DFT results

tetragonal NaCaScF$_6$ (P4$_2$nm, no. 102) / DFT-r2SCAN / average QTAIM atomic volume of Na 8.2 Å³ / average QTAIM atomic volume of Ca 11.9 Å³ / average QTAIM atomic volume of Sc 8.2 Å³ / average QTAIM atomic volume of F 16.9 Å³
V4W4Cr (I4/mmm) / DFT-r2SCAN / average QTAIM atomic volume of V 11.4 Å³ / average QTAIM atomic volume of W 17.7 Å³ / average QTAIM atomic volume of Cr 11.1 Å³
C18H10F8 (P-1) / r²SCAN+rVV10 / average QTAIM atomic volume of C 9.6 Å³ / average QTAIM atomic volume of H 6.0 Å³ / average QTAIM atomic volume of F 15.0 Å³
orthorhombic SnICl (Pnma, no. 62) / r²SCAN+rVV10 / average QTAIM atomic volume of Sn 24.3 Å³ / average QTAIM atomic volume of I 43.1 Å³ / average QTAIM atomic volume of Cl 27.4 Å³
tetragonal La$_2$NiIr$_3$Sn$_4$ (P$\bar{4}$m2, no. 115) / DFT-r2SCAN / average QTAIM atomic volume of La 22.3 Å³ / average QTAIM atomic volume of Ni 16.5 Å³ / average QTAIM atomic volume of Ir 25.9 Å³ / average QTAIM atomic volume of Sn 19.8 Å³
monoclinic Ba$_2$LaWO$_6$ (C2/m, no. 12) / r²SCAN+U / average QTAIM atomic volume of Ba 23.7 Å³ / average QTAIM atomic volume of La 17.7 Å³ / average QTAIM atomic volume of W 9.6 Å³ / average QTAIM atomic volume of O 14.3 Å³
orthorhombic Pt$_5$Ag$_3$ (Amm2, no. 38) / DFT-r2SCAN / average QTAIM atomic volume of Pt 16.7 Å³ / average QTAIM atomic volume of Ag 14.5 Å³
monoclinic La$_4$RuSi (C2/c, no. 15) / DFT-r2SCAN / average QTAIM atomic volume of La 28.8 Å³ / average QTAIM atomic volume of Ru 26.1 Å³ / average QTAIM atomic volume of Si 35.0 Å³